DFT results

With r2SCAN meta-GGA, we obtain for tetragonal strontium platinum tin antimonide Sr₂Pt₄Sn₃Sb (P-4m2, No. 115) an interband part of Im ε(ω) at a photon energy of 0.5 eV of 51, an interband part of Im ε(ω) at a photon energy of 0.75 eV of 42, an interband part of Im ε(ω) at a photon energy of 1 eV of 35, an interband part of Im ε(ω) at a photon energy of 1.25 eV of 33, an interband part of Im ε(ω) at a photon energy of 1.5 eV of 22 and an interband part of Im ε(ω) at a photon energy of 2 eV of 13.
With r2SCAN meta-GGA, we obtain for monoclinic intermetallic TiNb₂Pd₈ (C2/m, No. 12) an interband part of Im ε(ω) at a photon energy of 0.5 eV of 80, an interband part of Im ε(ω) at a photon energy of 0.75 eV of 48, an interband part of Im ε(ω) at a photon energy of 1 eV of 40, an interband part of Im ε(ω) at a photon energy of 1.25 eV of 36, an interband part of Im ε(ω) at a photon energy of 1.5 eV of 31 and an interband part of Im ε(ω) at a photon energy of 2 eV of 31.
With r2SCAN meta-GGA, we obtain for cubic intermetallic MgTaCoRu (F-43m, No. 216) an interband part of Im ε(ω) at a photon energy of 3 eV of 23 and an interband part of Im ε(ω) at a photon energy of 5 eV of 9.9.
Calculations on hexagonal Hf₄ZnC₂P (P-6m2, No. 187) with r2SCAN meta-GGA yield an interband part of Im ε(ω) at a photon energy of 3 eV of 13 and an interband part of Im ε(ω) at a photon energy of 5 eV of 8.6.
Calculations on VPt2Al4 (R-3m) with r2SCAN meta-GGA yield an interband part of Im ε(ω) at a photon energy of 3 eV of 9.7 and an interband part of Im ε(ω) at a photon energy of 5 eV of 9.9.
With r2SCAN meta-GGA, we obtain for orthorhombic hafnium titanium nitride HfTi₄N₆ (Cmcm, No. 63) an interband part of Im ε(ω) at a photon energy of 3 eV of 8.1 and an interband part of Im ε(ω) at a photon energy of 5 eV of 9.3.
With r2SCAN meta-GGA, we obtain for monoclinic Cu₃GeSe₃S (Cm, No. 8) an interband part of Im ε(ω) at a photon energy of 0.5 eV of 21, an interband part of Im ε(ω) at a photon energy of 0.75 eV of 7.4, an interband part of Im ε(ω) at a photon energy of 1 eV of 3.4, an interband part of Im ε(ω) at a photon energy of 1.25 eV of 1.8, an interband part of Im ε(ω) at a photon energy of 1.5 eV of 1.9 and an interband part of Im ε(ω) at a photon energy of 2 eV of 5.3.
With r2SCAN meta-GGA, we obtain for tetragonal intermetallic Hf₅Ru₄Zn (P4/mmm, No. 123) an interband part of Im ε(ω) at a photon energy of 0.5 eV of 54, an interband part of Im ε(ω) at a photon energy of 0.75 eV of 38, an interband part of Im ε(ω) at a photon energy of 1 eV of 30, an interband part of Im ε(ω) at a photon energy of 1.25 eV of 24, an interband part of Im ε(ω) at a photon energy of 1.5 eV of 26 and an interband part of Im ε(ω) at a photon energy of 2 eV of 25.
Calculations on WCr (Imma) with r2SCAN meta-GGA yield an interband part of Im ε(ω) at a photon energy of 3 eV of 25 and an interband part of Im ε(ω) at a photon energy of 5 eV of 18.
With r2SCAN meta-GGA, we obtain for cubic intermetallic CaAg₄Ga (F-43m, No. 216) an interband part of Im ε(ω) at a photon energy of 0.5 eV of 84, an interband part of Im ε(ω) at a photon energy of 0.75 eV of 17, an interband part of Im ε(ω) at a photon energy of 1 eV of 22, an interband part of Im ε(ω) at a photon energy of 1.25 eV of 36, an interband part of Im ε(ω) at a photon energy of 1.5 eV of 31 and an interband part of Im ε(ω) at a photon energy of 2 eV of 20.
Calculations on orthorhombic magnesium tungsten nitride Mg₃WN₃ (Cmcm, No. 63) with r2SCAN meta-GGA yield an interband part of Im ε(ω) at a photon energy of 0.5 eV of 0.22, an interband part of Im ε(ω) at a photon energy of 0.75 eV of 1.6, an interband part of Im ε(ω) at a photon energy of 1 eV of 4.5, an interband part of Im ε(ω) at a photon energy of 1.25 eV of 5.5, an interband part of Im ε(ω) at a photon energy of 1.5 eV of 6.8 and an interband part of Im ε(ω) at a photon energy of 2 eV of 7.0.
Calculations on MgRuPtGa (Pmmm) with r2SCAN meta-GGA yield an interband part of Im ε(ω) at a photon energy of 3 eV of 13 and an interband part of Im ε(ω) at a photon energy of 5 eV of 6.7.
With r2SCAN meta-GGA, we obtain for orthorhombic Y₄GaCTe (Cmcm, No. 63) an interband part of Im ε(ω) at a photon energy of 3 eV of 9.2 and an interband part of Im ε(ω) at a photon energy of 5 eV of 7.1.
Calculations on tetragonal strontium zinc gallium germanide Sr₂Zn₃GaGe₄ (P-4m2, No. 115) with r2SCAN meta-GGA yield an interband part of Im ε(ω) at a photon energy of 0.5 eV of 27, an interband part of Im ε(ω) at a photon energy of 0.75 eV of 14, an interband part of Im ε(ω) at a photon energy of 1 eV of 11, an interband part of Im ε(ω) at a photon energy of 1.25 eV of 12, an interband part of Im ε(ω) at a photon energy of 1.5 eV of 14 and an interband part of Im ε(ω) at a photon energy of 2 eV of 23.
Calculations on tetragonal intermetallic Sr₄PtAg (P4/mmm, No. 123) with r2SCAN meta-GGA yield an interband part of Im ε(ω) at a photon energy of 3 eV of 1.4 and an interband part of Im ε(ω) at a photon energy of 5 eV of 4.9.
Calculations on tetragonal intermetallic Ni₂RuRh (I-4m2, No. 119) with r2SCAN meta-GGA yield an interband part of Im ε(ω) at a photon energy of 3 eV of 17 and an interband part of Im ε(ω) at a photon energy of 5 eV of 5.8.
With r2SCAN meta-GGA, we obtain for hexagonal TiPH (P-6m2, No. 187) an interband part of Im ε(ω) at a photon energy of 0.5 eV of 16, an interband part of Im ε(ω) at a photon energy of 0.75 eV of 16, an interband part of Im ε(ω) at a photon energy of 1 eV of 18, an interband part of Im ε(ω) at a photon energy of 1.25 eV of 21, an interband part of Im ε(ω) at a photon energy of 1.5 eV of 26 and an interband part of Im ε(ω) at a photon energy of 2 eV of 29.
Calculations on MgRh4Ir (C2/m) with r2SCAN meta-GGA yield an interband part of Im ε(ω) at a photon energy of 3 eV of 15 and an interband part of Im ε(ω) at a photon energy of 5 eV of 5.0.
With r2SCAN meta-GGA, we obtain for tetragonal intermetallic TiTa₃Mo₄ (P4/mmm, No. 123) an interband part of Im ε(ω) at a photon energy of 0.5 eV of 55, an interband part of Im ε(ω) at a photon energy of 0.75 eV of 36, an interband part of Im ε(ω) at a photon energy of 1 eV of 29, an interband part of Im ε(ω) at a photon energy of 1.25 eV of 28, an interband part of Im ε(ω) at a photon energy of 1.5 eV of 17 and an interband part of Im ε(ω) at a photon energy of 2 eV of 16.
With r2SCAN meta-GGA, we obtain for rhombohedral intermetallic Hf₃Rh₄ (R-3, No. 148) an interband part of Im ε(ω) at a photon energy of 0.5 eV of 72, an interband part of Im ε(ω) at a photon energy of 0.75 eV of 51, an interband part of Im ε(ω) at a photon energy of 1 eV of 35, an interband part of Im ε(ω) at a photon energy of 1.25 eV of 27, an interband part of Im ε(ω) at a photon energy of 1.5 eV of 27 and an interband part of Im ε(ω) at a photon energy of 2 eV of 19.
Calculations on rhombohedral yttrium iridium selenide Y₂IrSe (R-3m, No. 166) with r2SCAN meta-GGA yield an interband part of Im ε(ω) at a photon energy of 0.5 eV of 8.6, an interband part of Im ε(ω) at a photon energy of 0.75 eV of 11, an interband part of Im ε(ω) at a photon energy of 1 eV of 8.3, an interband part of Im ε(ω) at a photon energy of 1.25 eV of 3.7, an interband part of Im ε(ω) at a photon energy of 1.5 eV of 11 and an interband part of Im ε(ω) at a photon energy of 2 eV of 14.
Calculations on rhombohedral intermetallic Fe₃Ga₂ (R-3m, No. 166) with r2SCAN meta-GGA yield an interband part of Im ε(ω) at a photon energy of 3 eV of 11 and an interband part of Im ε(ω) at a photon energy of 5 eV of 7.9.
Calculations on orthorhombic palladium indium sulfide Pd₈In₂S (Immm, No. 71) with r2SCAN meta-GGA yield an interband part of Im ε(ω) at a photon energy of 0.5 eV of 59, an interband part of Im ε(ω) at a photon energy of 0.75 eV of 36, an interband part of Im ε(ω) at a photon energy of 1 eV of 29, an interband part of Im ε(ω) at a photon energy of 1.25 eV of 28, an interband part of Im ε(ω) at a photon energy of 1.5 eV of 24 and an interband part of Im ε(ω) at a photon energy of 2 eV of 20.
Calculations on tetragonal lithium actinium platinum silicide LiAc₂Pt₄Si₃ (P-4m2, No. 115) with r2SCAN meta-GGA yield an interband part of Im ε(ω) at a photon energy of 3 eV of 6.5 and an interband part of Im ε(ω) at a photon energy of 5 eV of 7.9.